Calculations on RbHgN3O6 in R3, No. 146 with r²SCAN, static, by perturbation theory yield a static powder SHG coefficient of 2.91 pm/V and a static SHG coefficient d for parallel polarizations in the optimal direction of 4.28 pm/V.